First-principles data

Within r2SCAN with HSE06 band edges, a Ba substitutional on Rb in Rb$_2$Na$_3$ReO$_6$ (space group C2/m, #12) (in the growth that favours it most) (remark: further charges may be stable) is found to have a formation energy in the +1 charge state with the Fermi level at the valence band maximum of -2.48 eV and a formation energy in the 0 charge state with the Fermi level at the valence band maximum of 0.08 eV.
Holes in Zn$_2$GaPN$_4$ (space group I-4, #82) was studied in HSE06 + spin-orbit coupling, where its peak relaxation-time-normalized power factor at room temperature with S at least 100 μV K⁻¹ in absolute value equals 19 ×10¹⁰ W/(m K² s).
Ta2V2C3 (space group C2/m) was studied in phonons alone in r2SCAN, at 300 K, where its electronic mean free path ℓ at room temperature calculated with r²SCAN equals 5.1 nm.
Within r²SCAN, Rb$_3$NiO$_2$ (space group P4$_1$2$_1$2, #92) is found to have an elastic tensor component C$_{11}$ of 48.2 GPa, an elastic tensor component C$_{12}$ of 24.8 GPa, an elastic tensor component C$_{13}$ of 13.4 GPa, an elastic tensor component C$_{33}$ of 28.0 GPa, an elastic tensor component C$_{44}$ of 8.2 GPa and an elastic tensor component C$_{66}$ of 21.3 GPa.
Ba3Bi6MgSe13 (space group P21/m) was studied in r2SCAN+rVV10, where its mean Bader charge on barium atoms equals 1.46 e, its mean Bader charge on bismuth atoms equals 1.13 e, its mean Bader charge on magnesium atoms equals 1.68 e and its mean Bader charge on selenium atoms equals -0.99 e.
Within r2SCAN + spin-orbit coupling, RbNbSBr$_4$ (space group C2, #5) is found to have a valence-band spin-splitting energy of 44 meV, a spin splitting of the conduction band of 2 meV and a conduction-band spin-splitting coefficient α of 0.07 eV Å.
Within r2SCAN+rVV10, CrPS$_3$ (space group Pnma, #62) is found to have a mean Bader charge on chromium atoms of 1.38 e, a mean Bader charge on phosphorus atoms of 0.81 e and a mean Bader charge on sulfur atoms of -0.73 e.
Within r²SCAN, MoPt (space group Pmma) (-1.6% biaxial strain in the (010) plane) is found to have a softest optical mode frequency at q = 0 (negative if unstable) of 96.82 cm^-1.
BaBiBO4 (space group P21/m) (at 300 K) was studied in r²SCAN, where its ω at 50% κ$_{ph}$ accumulation equals 40 cm^-1 and its ω at 90% κ$_{ph}$ accumulation equals 206 cm^-1.
Ti3FeRh2Al3 (space group P-62m) was studied in r²SCAN, where its Θ$_{CW}$ equals 160 K.
Y$_2$AlSiC (space group P2$_1$/m, #11) was studied in r²SCAN, where its bulk resistivity times mean free path along the axis where the product is largest equals 63.6 ×10⁻¹⁶ Ω m².
Within r²SCAN, SrPd$_5$As$_2$ (space group Immm, #71) is found to have a Sr-4d N(E$_F$) per eV per Sr atom of 0.38, a Pd-4d N(E$_F$) per eV per Pd atom of 0.56, an As-4s N(E$_F$) per eV per As atom of 0.029 and an As-4p N(E$_F$) per eV per As atom of 0.79.